DFT results

We ran DFT (r2SCAN) on the Pt-Cu compound Pt5Cu2 (C2/c) and found that its computed band gap with SOC is 0.00 eV.
We ran DFT (r2SCAN) on La3CuSn3 (C2/m) and found that its computed band gap with SOC is 0.00 eV.
When the bismuth telluride Bi2Te (I41/amd) is calculated with hybrid DFT (HSE06), the computed band gap with SOC is 0.00 eV.
We ran DFT (r2SCAN) on the Ca-Sn compound CaSn2 (R-3m) and found that its computed band gap with SOC is 0.00 eV.
When the Hf-Al-Sn compound Hf2AlSn (P21/m) is calculated with DFT (r2SCAN), the computed band gap with SOC is 0.00 eV.
We ran DFT (r2SCAN) on Ca2Y2Au3 (R-3m) and found that its computed band gap with SOC is 0.00 eV.
We ran r2SCAN+rVV10 on La4IrTe2Se (P2/m) and found that its computed band gap with SOC is 0.00 eV.
When the potassium lead uranium oxide K4PbU3O12 (Im-3m) is calculated with hybrid DFT (HSE06), the computed band gap with SOC is 2.92 eV.